Calculated properties

[rVV10] YTiBr6 (R3) (remark: doubtful: the cell and its end members may not have kept one structure): YBr3–TiBr3 mixing energy (R-3 endmembers as reference) = 23.84 meV atom⁻¹